DFT results

| formula | symmetry | theory | result |
|---|---|---|---|
| monoclinic CaZn2O3 | No. 5 | DFT-PBEsol | unit-cell volume (24 atoms) 320.1 Å³ |
| β-GaN | - | WC | cell volume V (8 atoms) 92.19 Å³ |
| LaPt | Cmcm | rev-vdW-DF2 | unit cell volume 199.8 Å³; number of atoms in the cell 8 |
| orthorhombic Mg3Ag8Be | No. 38 | DFT-PBEsol | unit cell volume (48 atoms) 789.1 Å³ |
| LaPdZn | Pnma | DFT-r2SCAN | unit cell volume 258.2 Å³; number of formula units Z 4; volume per atom 21.52 Å³ |
| 1T-GeS2 | No. 164 | vdW-DF-cx | unit-cell volume (Z = 1) 58.50 Å³ |
| tetragonal MgGa2SnAs4 | No. 121 | PET-MAD-S 1.6 (machine-learned potential) | cell volume V 403.9 Å³; number of atoms in the cell 16; volume per atom 25.24 Å³ |
| tetragonal CuMg2GaTe4 | No. 121 | r²SCAN+rVV10 | volume of the conventional unit cell 481.1 Å³; number of atoms in the cell 16; volume per atom 30.07 Å³ |
| tetragonal Sc2ZnC2 | No. 139 | DFT-HSE06 | cell volume V (Z = 2) 138.7 Å³; volume per atom 13.87 Å³ |
| orthorhombic PtPdCoNi | No. 74 | PET-OMat-S (machine-learned potential) | unit cell volume 212.7 Å³; number of formula units Z 4 |
| hexagonal SrMgAl4 | No. 191 | DFT (LDA) | unit-cell volume 127.7 Å³; number of atoms in the cell 6; volume per atom 21.29 Å³ |
| monoclinic In6S2Se2Te5 | No. 12 | r²SCAN+D3(BJ) | unit-cell volume (30 atoms) 856.5 Å³ |
| orthorhombic Co3Ga2Ge2 | No. 71 | DFT-HSE06 | volume of the conventional unit cell (14 atoms) 178.1 Å³ |
| K3HS | R-3c | DFT-r2SCAN | volume of the conventional unit cell (hexagonal axes, Z = 6) 800.4 Å³; volume per atom 26.68 Å³ |
| trigonal ZrNb2Si2C5 | No. 156 | PET-OMat-S (machine-learned potential) | unit cell volume 133.0 Å³; number of formula units Z 1; volume per atom 13.30 Å³ |
| VPdSi | Pnma | DFT-r2SCAN | cell volume V 170.9 Å³; number of atoms in the cell 12 |
| trigonal BS | No. 164 | rev-vdW-DF2 | volume of the conventional unit cell (Z = 2) 55.49 Å³; volume per atom 13.87 Å³ |
| monoclinic WMoO6 | No. 4 | r²SCAN+rVV10 | unit cell volume (16 atoms) 205.9 Å³ |
| orthorhombic RuTeSe | No. 31 | DFT-r2SCAN | cell volume V 124.6 Å³; number of formula units Z 2 |
| monoclinic Tb4Ni11In20 | No. 12 | DFT-r2SCAN | unit cell volume 1317 Å³; number of formula units Z 2 |
| wurtzite GaP | - | DFT-PBEsol | unit-cell volume (4 atoms) 80.31 Å³; volume per atom 20.08 Å³ |
| trigonal Al3N2As | No. 156 | DFT-PBEsol | unit-cell volume (Z = 1) 81.87 Å³ |
| monoclinic Tl2Hg5Te6 | No. 15 | DFT-r2SCAN | conventional cell volume 2030 Å³; number of atoms in the cell 52; volume per atom 39.04 Å³ |
| orthorhombic K2W2O7 | No. 36 | DFT-r2SCAN | unit cell volume (Z = 4) 656.0 Å³ |
| Ba2Ag2AsSb | P-6m2 | DFT-r2SCAN | volume of the unit cell (6 atoms) 179.2 Å³ |
| hexagonal ThRu3Si2 | No. 191 | r²SCAN+rVV10 | unit cell volume (Z = 1) 97.44 Å³; volume per atom 16.24 Å³ |
| Li2CN2 | I4/mmm | optB86b-vdW | cell volume V 117.1 Å³; number of formula units Z 2; volume per atom 11.71 Å³ |
| trigonal CoCu | No. 164 | MACE-MPA-0 (machine-learned potential) | unit cell volume (4 atoms) 45.65 Å³; volume per atom 11.41 Å³ |
| monoclinic Mg4TeSeS2 | No. 8 | SevenNet-l3i5 (machine-learned potential) | volume of the unit cell (16 atoms) 425.3 Å³; volume per atom 26.58 Å³ |
| rhombohedral CsZr3CoP2S2 | No. 166 | DFT-PBEsol | volume of the conventional unit cell (hexagonal axes, Z = 6) 1051 Å³; volume per atom 19.47 Å³ |
| monoclinic Sr3Al2In4 | No. 12 | HSEsol | unit cell volume (18 atoms) 506.8 Å³ |
| L10 FePt | - | vdW-DF-cx | cell volume (Z = 1) 27.22 Å³; volume per atom 13.61 Å³ |